## a-O<sub>63.64</sub>La<sub>18.18</sub>Si<sub>18.18</sub>, v<sub>Si</sub>, mean of the individual site values
HSE06 results
remark: this method failed its lab check; a learned potential made the glass
effective U for charge state -3: -0.84 eV

## ScBa<sub>2</sub>HO<sub>3</sub> (I4mm), absolute temperature 600 K
r²SCAN results
100 × F<sub>cubic</sub>/F<sub>harmonic</sub> at classical thermal displacements: 20
four-phonon percentage of the total scattering rate of heat-carrying phonons: 16
percentage contribution of tunneling to thermal conductivity: 12

## WO<sub>3</sub> (P2)
r²SCAN results
modulus of elasticity in shear: 51 GPa
elastic modulus (E): 136 GPa

## wurtzite ZnO, Mo<sub>Zn</sub>
r²SCAN with HSE06 band edges results
remark: further charges may be stable
(4+/3+) level relative to the valence band maximum: 0.73 eV
(4+/3+) level's depth below the conduction band minimum: 1.80 eV
(3+/2+) level relative to the valence band maximum: 1.06 eV
(3+/2+) level's depth below the conduction band minimum: 1.46 eV

## C<sub>11</sub>H<sub>17</sub>NO<sub>2</sub> (P2<sub>1</sub>)
r²SCAN+rVV10 results
hole effective mass along a: 2.7 mₑ
hole mass along the b-axis: 9.3 mₑ
m<sub>h</sub>* (⊥ ab plane): 14 mₑ

## Pd<sub>4</sub>CoFe (P4/mmm)
r²SCAN results
V/N: 14.0 Å3/atom

## CaRuO4 (Pbcn), at 300 K
r²SCAN results
50% quantile of the κ<sub>L</sub>-weighted phonon frequency distribution for a 100 nm grain size: 70 cm⁻¹
90% quantile of the κ<sub>L</sub>-weighted phonon frequency distribution for a 100 nm grain size: 224 cm⁻¹

## KTP-type KSnO<sub>5</sub>P, H<sub>i</sub>, under the most favorable growth conditions for the defect
r²SCAN with HSE06 band edges results
formation energy for E<sub>F</sub> in the middle of the band gap: 0.21 eV

## AlIn<sub>2</sub>F<sub>5</sub> (C2/c)
r²SCAN+rVV10 results
number of 2p electrons per fluorine atom in filled states: 5.6
centroid of the occupied F 2p PDOS (E<sub>VBM</sub> = 0): -5.52 eV

## HfBiCa<sub>2</sub>O<sub>6</sub> (R3)
r²SCAN results
average Bader volume per Ca atom: 12.1 Å³
average Bader volume per Bi atom: 15.8 Å³
average Bader volume per Hf atom: 10.2 Å³
average Bader volume per O atom: 14.9 Å³

## C<sub>6</sub>H<sub>16</sub>Cl<sub>2</sub>CuN<sub>8</sub>O<sub>2</sub>S<sub>2</sub> (P2<sub>1</sub>/c)
r²SCAN+rVV10 results
energy above the convex hull: 212 meV per atom
energy of cohesion: 4.08 eV/atom
mass density: 1.89 g/cm³

## Cr<sub>2</sub>W<sub>3</sub>V<sub>2</sub> (R-3m)
r²SCAN results
modulus of elasticity in shear: 110 GPa
elastic modulus (E): 280 GPa
Poisson's ratio: 0.27
mass density: 12.9 g/cm³
bulk modulus −V(∂P/∂V): 205 GPa
universal anisotropy: 0.35

## Cu<sub>2</sub>NiBa (R3m)
r²SCAN results
modulus of elasticity in shear: 23.4 GPa
elastic modulus (E): 62.5 GPa
Poisson's ratio: 0.34
mass density: 6.54 g/cm³
bulk modulus −V(∂P/∂V): 62.0 GPa
universal anisotropy: 4.9

## ZnHoAsO (P4/nmm)
r²SCAN results
magnitude of the As quadrupole coupling constant: 18.9 MHz
position of the highest-frequency peak in the arsenic NQR spectrum: 9.46 MHz
main component V<sub>zz</sub> of the EFG tensor at O: 0.44 ×10²¹ V/m²
η<sub>Q</sub>(O): 0.00
magnitude of the O quadrupole coupling constant: 0.271 MHz
position of the highest-frequency peak in the oxygen NQR spectrum: 0.081 MHz

## CeCl3·7H2O (P-1)
r²SCAN+rVV10 results
number of 5d electrons per cerium atom in filled states: 1.1
centroid of the occupied Ce 5d PDOS (E<sub>VBM</sub> = 0): -5.96 eV
number of 4f electrons per cerium atom in filled states: 1.2
centroid of the occupied Ce 4f PDOS (E<sub>VBM</sub> = 0): -0.25 eV
number of 2p electrons per oxygen atom in filled states: 4.9
centroid of the occupied O 2p PDOS (E<sub>VBM</sub> = 0): -6.73 eV

## Pu<sub>2</sub>BiRb<sub>3</sub>O<sub>9</sub> (P3m1)
r²SCAN results
energy above the convex hull: 38 meV per atom
energy of cohesion: 4.72 eV/atom
mass density: 7.42 g/cm³
SOC-corrected formation energy: -2.313 eV/atom

## SnCuNi<sub>2</sub> (Pmmn)
revTPSS results
remark: doubtful: it includes the strain energy of another functional's geometry
ΔE relative to Fm-3m: -10.59 meV per atom

## Cu2AgAl (Pmmn)
r²SCAN results
intraband plasma frequency: 7.72 eV
√⟨v_F²⟩: 9.90 ×10⁵ m/s
ρ<sub>0λ</sub> product: 8.62 ×10⁻¹⁶ Ω m²
smallest intraband plasma frequency: 7.18 eV
plasma frequency along the direction where it is highest: 8.65 eV
ρλ product along the best axis: 7.42 ×10⁻¹⁶ Ω m²

## Ca2Rh3Ge (R-3m)
r²SCAN, from the Fermi surface results
average unscreened plasma frequency: 4.21 eV

## ScNi2B (P6222)
r²SCAN results
bulk resistivity times mean free path along the axis where the product is largest: 84.8 ×10⁻¹⁶ Ω m²

## SrTeSe<sub>2</sub> (Pm), I<sub>Se</sub>, Wyckoff site 2c, atomic coordinates -0.01, 0.25, 0.65
r²SCAN+rVV10 with HSE06 band edges results
(+/0) level relative to the valence band maximum: 0.93 eV
(+/0) level's depth below the conduction band minimum: 0.01 eV

## cubic perovskite SrSiO<sub>3</sub>
r²SCAN results
formation enthalpy: -2.99 eV/atom
measured: SrSiO3 (C2/c): formation enthalpy -1633.9 kJ/mol, or -3.3868 eV/atom (298 K)

## Th<sub>2</sub>C (100) (Fd-3m)
r²SCAN results
surface energy: 1.04 J/m^2

## Zn<sub>5</sub>PbS<sub>5</sub>Se (P3m1)
HLE17 results
electron effective mass m*: 1.20 mₑ